Simulation summary

Q: What does r2SCAN+rVV10 give for PbLu2Se4 (Pnma, no. 62)?
A: The hull distance is 4 meV per atom, the atomization energy per atom is 4.98 eV per atom, the ρ_calc is 7.89 g cm⁻³ and the formation energy per atom including spin-orbit coupling is -1.645 eV per atom.
In experiments on it, the density is 7.8206 g/cm³ (orthorhombic, calculated from X-ray cell).

Task: estimate the r2SCAN result for NiAs-type ZrTe.
Answer: N(E_F) including spin-orbit coupling 0.37 per eV per atom

Q: What does r2SCAN give for Ba3Sr2In4 (P-3m1, no. 164)?
A: The N(E_F) is 0.72 per eV per atom.

Q: What does r2SCAN with HSE06 band edges give for Mn_Mg in double perovskite La2MgTiO6 (remark: further charges may be stable)?
A: The charge-state transition level (5+/2+) under the CBM is 4.80 eV, the charge-state transition level (2+/+) referenced to the VBM is 2.80 eV, the charge-state transition level (2+/+) under the CBM is 2.14 eV, the charge-state transition level (+/0) referenced to the VBM is 3.09 eV and the charge-state transition level (+/0) under the CBM is 1.85 eV.

Q: What does r2SCAN give for Mg4RhPd2 (Cmmm, no. 65)?
A: The average volume of magnesium atoms by Bader partitioning is 6.5 Å^3, the average volume of rhodium atoms by Bader partitioning is 32.3 Å^3 and the average volume of palladium atoms by Bader partitioning is 31.7 Å^3.

Q: What does r2SCAN give for SrYZn2 (P4/mmm, no. 123)?
A: The principal EFG component V_zz at the Sr site is -3.17 ×10²¹ V/m², the η of the EFG at Sr is 0.00, the abs(C_Q) for Sr is 23.4 MHz, the highest Sr NQR frequency is 3.90 MHz, the principal EFG component V_zz at the Y site is 6.04 ×10²¹ V/m² and the η of the EFG at Y is 0.00.

Task: estimate the r2SCAN result for Zr5Mn4Pd (P4/mmm, no. 123).
Answer: plasma energy ħω_p 3.39 eV, Fermi-surface rms average of v_F 3.51 ×10⁵ m/s, figure of merit ρ_0λ 16.4 ×10⁻¹⁶ Ω m², ħω_p,min 1.62 eV, ω_p,max 3.99 eV and resistivity–mean free path product along the best axis 12.0 ×10⁻¹⁶ Ω m²

Q: What does r2SCAN shifted to the HSE06 gap give for Sr2B2O5 (Immm)?
A: The refractive index n along [100] at λ = 589 nm is 1.54, the refractive index for 589 nm light polarised parallel to the b-axis is 1.61 and the RI at 589 nm (along c) is 1.61.

Q: What does r2SCAN+rVV10 give for Rb2GeOSe2 (C2/m, no. 12)?
A: The abs(C_Q) for O is 5.87 MHz and the highest O NQR frequency is 1.59 MHz.

Q: What does r2SCAN+rVV10 and r2SCAN give for Mg2Cd2TeSe3 (C2)?
A: The Fröhlich polaron constant α of conduction electrons is 0.587, the electron polaron binding energy is 17 meV, the effective mass of the electron polaron is 0.19 m_e, the valence-band Fröhlich constant is 1.23, the polaron binding energy E_p (holes) is 36 meV and the average energy of the polar longitudinal-optic modes is 29 meV.

Task: estimate the r2SCAN result for Rb2SrAs2O6 (C2/m, no. 12).
Answer: average volume per atom 18.5 Å3/atom

Task: estimate the r2SCAN result for Hf2GeSb (P63/mmc, no. 194).
Answer: average volume per atom 22.0 Å3/atom

Q: What does r2SCAN+rVV10 give for amorphous Si74Li20Ca6 oxide (remark: a learned potential made the glass)?
A: The density d is 2.31 g cm⁻³.

Q: What does PBEsol+DMFT at 600 K, paramagnetic give for Ni5O6 (C2/m)?
A: The equal-time local moment from DMFT is 1.879 μB, the long-time local moment from DMFT is 1.83 μB and the DMFT gap in the paramagnetic phase is 0.3 eV.

Q: What does r2SCAN+rVV10 give for hexagonal Pt2Si3(0001) on top of cubic Cu2O(111)?
A: The shortest interatomic distance across the interface is 1.64 Å and the dipole-induced potential shift at the interface is -0.31 eV.

Q: What does HSE06 give for Ba4SbP2 (I-42d, no. 122)?
A: The magnitude of the largest Sb magnetic moment within atomic spheres is 0.24 μB and the magnitude of the largest P magnetic moment within atomic spheres is 0.20 μB.

Task: estimate the HSE06 result for SrNb4Se8 (C2/m, no. 12).
Answer: calculated band gap 0.17 eV

Q: What does r2SCAN+rVV10 give for C8H16N4O5 (P21, no. 4)?
A: The calculated band gap is 4.75 eV.

Q: What does r2SCAN+rVV10 give for monolayer ZrS2 on Cu(110)?
A: The rigid work of separation is 1.31 J/m2, the vertical separation d_z at the interface is 1.99 Å, the contact work function is 4.51 eV and the vacuum level change (sheet-covered minus bare surface) is 0.730 eV.

Q: What does r2SCAN shifted to the HSE06 gap give for BeAs2 (C2/c, no. 15)?
A: The static refractive index n(0) is 3.30, the optical permittivity ε_opt is 10.9, the real part of the complex refractive index at 589 nm is 3.86, the birefringence in the long-wavelength limit is 0.025, the 589 nm birefringence is 0.130 and the direct absorption edge (α = 1 μm⁻¹) is 1.24 eV.

Task: estimate the r2SCAN result for MgPdAl3 (Pnma).
Answer: N(E_F) 0.27 per eV per atom

Q: What does r2SCAN+U give for Ca2CrNbO6 (P21/c, no. 14) (for T = 600 K)?
A: The cubic anharmonicity of the forces at classical thermal amplitudes as a percentage of the harmonic term is 20, the four-phonon percentage of the total scattering rate of heat-carrying phonons is 13 and the coherence contribution to lattice thermal conductivity in percent is 22.

Task: estimate the r2SCAN result for the H_i-Vac_Ga associate in InGaZnO4 (P2/m, no. 10) (long-range-ordered alloy) (remark: the host may rearrange around v_Ga–H_i(+1); the host may rearrange around v_Ga–H_i(0)).
Answer: metastable charge-state transition level (+/0) referenced to the VBM -0.15 eV

Q: What does HSE06 give for WMoTe2Se2 (P3m1, no. 156)?
A: The calculated smallest valence-to-conduction band separation at the same k-point is 1.50 eV, the calculated E_g^SOC is 0.93 eV and the calculated direct gap E_g,dir with spin-orbit coupling included is 1.19 eV.